First-principles data

Within DFT-HSE06, YbH4As2 (I4_1/amd, tetragonal) is found to have a unit cell volume of 499.9 Å³, a number of atoms in the cell of 28 and a volume per atom of 17.86 Å³. Within DFT-PBEsol, TiMoCu4Ag2 (P-4m2) is found to have a unit cell volume (8 atoms) of 113.5 Å³. Within SevenNet-l3i5 (machine-learned potential), BaMnWO6 (P312) is found to have a volume of the unit cell (Z = 1) of 136.4 Å³ and a volume per atom of 15.16 Å³. CoFe intermetallic (Cmmm, orthorhombic) was studied in DFT-PBE, where its volume of the unit cell (12 atoms) equals 137.4 Å³. Within rVV10, Pd4Se3S5 (P3m1, trigonal) is found to have a unit-cell volume of 231.2 Å³ and a number of atoms in the cell of 12. Within PET-OMat-S (machine-learned potential), Mg2Pd6B (magnesium palladium boride) (Fm-3m, cubic) is found to have a unit cell volume (36 atoms) of 535.8 Å³. Within r2SCAN+U, pyr-FeF3 is found to have a volume of the unit cell (Z = 16) of 1113 Å³ and a volume per atom of 17.39 Å³. WSi2P4 (P6_3/mmc, hexagonal) was studied in r2SCAN+rVV10, where its cell volume V equals 260.8 Å³ and its number of atoms in the cell equals 14. NiCu2Hg intermetallic (P4/mmm, tetragonal) was studied in DFT-r2SCAN, where its volume of the unit cell (4 atoms) equals 53.32 Å³. Na2O2 (sodium oxide) (P-62m, hexagonal) was studied in PET-MAD (a learned potential that was trained on r2SCAN), at its own relaxed structure and not DFT's, where its cell volume V (12 atoms) equals 145.2 Å³. PtCrO2 (platinum chromium oxide) (R-3m, rhombohedral) was studied in PET-OMat-S (machine-learned potential) (remark: not the ground state), where its unit-cell volume (hexagonal axes, Z = 3) equals 141.0 Å³ and its volume per atom equals 11.75 Å³. Within rVV10, Ta2Mo2SeTe7 (Pm, monoclinic) is found to have a unit-cell volume of 318.1 Å³ and a number of formula units Z of 1. Na2Si9P2 (P-4m2) was studied in r2SCAN+rVV10, where its conventional cell volume equals 256.1 Å³ and its number of formula units Z equals 1. zincblende GaAs was studied in PET-OMat-S+D3(BJ) (machine-learned potential), where its unit cell volume (Z = 4) equals 183.7 Å³. CaPt2AlGa (P4/nmm) was studied in MS-B86bl, where its unit cell volume (Z = 2) equals 185.7 Å³ and its volume per atom equals 18.57 Å³. Within r2SCAN+rVV10, CaMgCo4O8 (Amm2) is found to have a volume of the unit cell of 249.2 Å³ and a number of formula units Z of 2.